Within DFT-r2SCAN, the Mo-Mn-Rh compound Mo5MnRh6 (space group Cmmm) is found to have a resistivity times mean free path along worst axis of 15.1 ×10⁻¹⁶ Ω m². Within DFT-r2SCAN, the Fe-Co-Ni compound FeCo2Ni3 (space group P2_1/m) is found to have a resistivity times mean free path along worst axis of 12.4 ×10⁻¹⁶ Ω m² and a spin polarisation of current of 72 %. Within DFT-r2SCAN, TiSb (space group P63/mmc) is found to have a resistivity times mean free path along worst axis of 90.4 ×10⁻¹⁶ Ω m². Within DFT-r2SCAN, vanadium metal (space group Fddd) is found to have a resistivity times mean free path along worst axis of 6.46 ×10⁻¹⁶ Ω m². the La-Mg-Al compound LaMgAl (space group P6_3/mmc) was studied in DFT-r2SCAN, where its resistivity times mean free path along worst axis equals 45.2 ×10⁻¹⁶ Ω m². Within DFT-r2SCAN, ScCo2Ge2 (space group I4/mmm) is found to have a resistivity times mean free path along worst axis of 20.6 ×10⁻¹⁶ Ω m². the Hf-Zr-Ir-Bi compound Hf3Zr3IrBi2 (space group P-62m) was studied in DFT-r2SCAN, where its resistivity times mean free path along worst axis equals 59.0 ×10⁻¹⁶ Ω m². Within DFT-r2SCAN, the calcium platinum arsenide Ca2Pt6As (space group C2/m) is found to have a resistivity times mean free path along worst axis of 20.6 ×10⁻¹⁶ Ω m². the vanadium gallium carbide V3GaC (space group Cmcm) was studied in DFT-r2SCAN, where its resistivity times mean free path along worst axis equals 28.3 ×10⁻¹⁶ Ω m². the Mg-Au-Zn compound Mg3Au2Zn4 (space group C2/m) was studied in DFT-r2SCAN, where its resistivity times mean free path along worst axis equals 12.9 ×10⁻¹⁶ Ω m². the strontium copper germanide Sr2Cu3Ge (space group Fmmm) was studied in DFT-r2SCAN, where its resistivity times mean free path along worst axis equals 140 ×10⁻¹⁶ Ω m². Within DFT-r2SCAN, the Fe-Pd compound FePd13 (space group C2/m) is found to have a resistivity times mean free path along worst axis of 17.8 ×10⁻¹⁶ Ω m² and a spin polarisation of current of 47 %.